r2SCAN+rVV10 predicts that monoclinic Pd2GeO6 (space group C2/m) has a shear modulus G of 53.7 GPa, a Young modulus of 134 GPa, a lateral contraction ratio ν of 0.24, a ρ of 6.31 g/cc, a bulk modulus of elasticity of 50.5 GPa and a universal anisotropy of 8.8.

r2SCAN predicts that triclinic BaBe5P4 (space group P-1) has a shear modulus G of 61 GPa and a Young modulus of 146 GPa.

r2SCAN gives tetragonal Ba2LaZn2TaO8 (space group P4/mmm) a shear modulus G of 78.1 GPa, a Young modulus of 199 GPa, a lateral contraction ratio ν of 0.28, a ρ of 7.35 g/cc, a bulk modulus of elasticity of 146 GPa and a universal anisotropy of 0.33.

r2SCAN+rVV10 gives Cs2Li2NpS4 (space group C2/m) a shear modulus G of 21.0 GPa, a Young modulus of 52.8 GPa, a lateral contraction ratio ν of 0.26, a ρ of 4.62 g/cc, a bulk modulus of elasticity of 36.4 GPa and a universal anisotropy of 0.50.

r2SCAN gives ScCrPd6 (space group P4/mmm) a shear modulus G of 57.6 GPa, a Young modulus of 154 GPa, a lateral contraction ratio ν of 0.34, a ρ of 10 g/cc, a bulk modulus of elasticity of 161 GPa and a universal anisotropy of 1.6.

r2SCAN+rVV10 gives hexagonal La6CuSb2 (space group P-62m) a shear modulus G of 23.7 GPa, a Young modulus of 60.8 GPa, a lateral contraction ratio ν of 0.28, a ρ of 6.68 g/cc, a bulk modulus of elasticity of 45.9 GPa and a universal anisotropy of 0.30.

r2SCAN gives Nb3Rh2Ir (space group P4/mmm) a shear modulus G of 89.8 GPa, a Young modulus of 240 GPa, a lateral contraction ratio ν of 0.34, a ρ of 11.9 g/cc, a bulk modulus of elasticity of 248 GPa and a universal anisotropy of 1.4.

r2SCAN+U gives triclinic Li2Mn(CO3)2(O2) (space group P-1) a shear modulus G of 30 GPa and a Young modulus of 75 GPa.